First-principles data

Calculations on cubic HfFeIrZn in F-43m with DFT-LDA yield a unit cell volume (16 atoms) of 222.8 Å³.